First-principles data

TaNbMo2As8 in Pm | mBEEF (remark: doubtful: it includes the strain energy of another functional's geometry) | formation energy: -0.40 eV/atom
LaMgPH2 in P4mm | r2SCAN meta-GGA | electron density of states mass: 1.6 m_e | effective density of conduction states at 300 K: 4.9e+19 per cm³ | distance to the next conduction band: 0.99 eV | hole mass: 0.68 m_e | hole density of states mass: 2.7 m_e | effective density of valence states at 300 K: 1.1e+20 per cm³
Zr2Ta3Ir in P63/mmc, (10-10) surface, ending in Zr2Ta over 2 Ta | r2SCAN meta-GGA | outer atoms move out from slab middle (Zr): -0.23 Å | outer atoms move out from slab middle (Ta): -0.10 Å
LaAsO3 in R3m, #160 | HSE06+BSE (remark: doubtful) | binding energy of the lowest direct exciton: 1.086 eV | energy of the lowest bright exciton: 4.422 eV | refractive index at 589 nm with excitons: 2.020
Li3Al2 in R-3m, #166, (0001) facet, Li termination above Li and Al | r2SCAN meta-GGA | work function: 2.88 eV
HfRhGa in P-62m, #189 | r2SCAN meta-GGA | states at the Fermi level: 0.70 per eV per atom
BaAgSb in I41md, (100) surface, 4.7 Å film | HSE06 hybrid DFT | surface electron affinity: 1.50 eV
Se2S in P1 | r2SCAN+rVV10 and r2SCAN | strongest Raman line: 255 cm-1 | strongest Raman line percent of area: 25 | strongest Raman line efficiency: 4800 ×10⁻⁹ per cm per sr | total Raman efficiency: 19000 ×10⁻⁹ per cm per sr | mean electronic permittivity: 5.99
ScRh3P2 in C2/m, #12 | r2SCAN meta-GGA | states at the Fermi level per eV per atom of its element (Sc 3d): 0.31 | states at the Fermi level per eV per atom of its element (Rh 4d): 0.31 | states at the Fermi level per eV per atom of its element (P 3p): 0.15
Ag2PbTe3 in Cmc21, #36 | MVS | density of states within about 0.4 eV of the Fermi level: 0.387 states/eV per atom
Bi4Te3Se3 in R3m, #160 | r2SCAN+rVV10 | electron density of states mass: 0.20 m_e | effective density of conduction states at 300 K: 2.3e+18 per cm³ | distance to the next conduction band: 0.50 eV | hole mass: 0.38 m_e | hole density of states mass: 0.34 m_e | effective density of valence states at 300 K: 5e+18 per cm³
SrPrCuSe2S in Cmcm, #63 | r2SCAN meta-GGA | volume: 24.8 Å³/atom